DFT-r2SCAN run on CaRh2Al3 (Cmcm, No. 63) finished: volume of the unit cell = 433.9 Å³, number of formula units Z = 4
WC run on Al2AsSb (P3m1, No. 156) finished: volume of the unit cell = 105.5 Å³, number of formula units Z = 1, volume per atom = 26.38 Å³
DFT-HSE06 run on Ti3TaC3 (Cmcm, No. 63) finished: volume of the unit cell (Z = 4) = 320.9 Å³
DFT (LDA) run on SnSi3CGe3 (Amm2, No. 38) finished: volume of the unit cell (16 atoms) = 287.7 Å³
r2SCAN+rVV10 run on Y3GaTe2 (Immm, No. 71) finished: volume of the unit cell = 337.3 Å³, number of formula units Z = 2, volume per atom = 28.11 Å³
DFT (LDA) run on CrAlS3 (Cmc21, No. 36) finished: volume of the unit cell (Z = 4) = 360.8 Å³, volume per atom = 18.04 Å³
DFT-r2SCAN run on C5H3O4 (P21/c, No. 14) finished: volume of the unit cell (48 atoms) = 536.2 Å³, volume per atom = 11.17 Å³
DFT (LDA) run on NbAuGa (P-6m2, No. 187) finished: volume of the unit cell (Z = 1) = 48.42 Å³
DFT-HSE06 run on InGaPSb (R3m, No. 160) finished: volume of the unit cell (hexagonal axes) = 657.0 Å³, number of formula units Z = 6, volume per atom = 27.37 Å³
optB88-vdW run on Au2PbSb2 (Cmcm, No. 63) finished: volume of the unit cell (20 atoms) = 661.3 Å³
AM05 run on rutile SnO2 finished: volume of the unit cell (6 atoms) = 73.47 Å³, volume per atom = 12.25 Å³
DFT-PBE run on Rb4MgHgTe4 (I222, No. 23) finished: volume of the unit cell = 855.8 Å³, number of formula units Z = 2, volume per atom = 42.79 Å³
DFT-r2SCAN run on Sr2IrZn (R3m, No. 160) finished: volume of the unit cell (hexagonal axes, Z = 3) = 392.5 Å³
DFT-r2SCAN run on Mg5Rh4Ga2 (P-1, No. 2) finished: volume of the unit cell (Z = 1) = 176.9 Å³
DFT-PBEsol run on YScAl2Ge2 (Pm, No. 6) finished: volume of the unit cell (Z = 1) = 112.5 Å³
DFT-r2SCAN run on Ca4MgTe3Se2 (C2/m, No. 12) finished: volume of the unit cell (Z = 2) = 576.2 Å³